DFT results

[PBEsol+DMFT] Ti6Sc2O [P-3m1]: electronic specific heat coefficient C_el/T = 22.383 mJ/(mol K²)
[PBEsol+DMFT] Pd3Ag2AuO6 [P2/m]: electronic specific heat coefficient C_el/T = 18.82 mJ/(mol K²)
[PBEsol+DMFT] Sc3Ni2Hg [P4/mmm]: electronic specific heat coefficient C_el/T = 12.012 mJ/(mol K²)
[PBEsol+DMFT] ZnRuGa [Pmmm, #47], on the lattice of MgRuGa: electronic specific heat coefficient C_el/T = 4.371 mJ/(mol K²)
[PBEsol+DMFT] YCo₂In [P6₃/mmc, #194]: electronic specific heat coefficient C_el/T = 38.432 mJ/(mol K²)
[PBEsol+DMFT] CoPt₂Cu₄ [P1, #1]: electronic specific heat coefficient C_el/T = 70.00 mJ/(mol K²)
[PBEsol+DMFT] Ga₄Fe₄N [I4/mmm, #139]: electronic specific heat coefficient C_el/T = 45.675 mJ/(mol K²)
[PBEsol+DMFT] rock-salt TiN [Fm-3m], +1.2% shear strain between [001] and [110]: electronic specific heat coefficient C_el/T = 2.326 mJ/(mol K²) [measured: unstrained TiN (Fm-3m): Sommerfeld coefficient 2.5 mJ/(mol K²) (low-temperature specific heat)]
[PBEsol+DMFT] ZrTiAs₂ [P6₃mc, #186]: electronic specific heat coefficient C_el/T = 4.468 mJ/(mol K²)
[PBEsol+DMFT] RhPd [P-3m1, #164]: electronic specific heat coefficient C_el/T = 9.960 mJ/(mol K²)
[PBEsol+DMFT] Fe₂PtPdSiGe [P4mm, #99], 1 + 1 superlattice: electronic specific heat coefficient C_el/T = 119.52 mJ/(mol K²)
[PBEsol+DMFT] Zr₂VReGe₂ [P-4m2, #115]: electronic specific heat coefficient C_el/T = 11.838 mJ/(mol K²)
[PBEsol+DMFT] HfFeIrTl [F-43m, #216]: electronic specific heat coefficient C_el/T = 4.028 mJ/(mol K²)
[PBEsol+DMFT] Ti₂In₅, film with its surfaces parallel to the (100) planes, about 10 Å thick, with Zn for the outermost In: electronic specific heat coefficient C_el/T = 29.575 mJ/(mol K²)
[PBEsol+DMFT] TiW [Cmme, #67]: electronic specific heat coefficient C_el/T = 6.946 mJ/(mol K²)
[PBEsol+DMFT] CoRu₇ [Fm-3m, #225]: electronic specific heat coefficient C_el/T = 24.272 mJ/(mol K²)
[PBEsol+DMFT] Fe₃Ir, film with its surfaces parallel to the (100) planes, about 8 Å thick ({0001} on the underlying hexagonal axes), with Ru for the outermost Fe: electronic specific heat coefficient C_el/T = 21.192 mJ/(mol K²)
[PBEsol+DMFT] VSb₂ [I4/mcm, #140], -1% biaxial strain in the (110) plane: electronic specific heat coefficient C_el/T = 10.017 mJ/(mol K²)
[PBEsol+DMFT] NiTe [I4/m, #87]: electronic specific heat coefficient C_el/T = 4.160 mJ/(mol K²)
[PBEsol+DMFT] CrB₃ [R-3m, #166]: electronic specific heat coefficient C_el/T = 4.176 mJ/(mol K²)
[PBEsol+DMFT] BaCuTeO₆ [P312, #149], (11-20) surface, 7.7 Å film: electronic specific heat coefficient C_el/T = 20.682 mJ/(mol K²)
[PBEsol+DMFT] TiCo2Si [Fm-3m], (110) surface, 4.0 Å film: electronic specific heat coefficient C_el/T = 12.100 mJ/(mol K²)
[PBEsol+DMFT] Ni₂GeS₄ [Fd-3m, #227], -1.5% biaxial strain in the (001) plane: electronic specific heat coefficient C_el/T = 25.620 mJ/(mol K²)
[PBEsol+DMFT] Ru₄FeAl₃ [P4/mmm, #123], -1.5% uniaxial strain along [001]: electronic specific heat coefficient C_el/T = 22.856 mJ/(mol K²)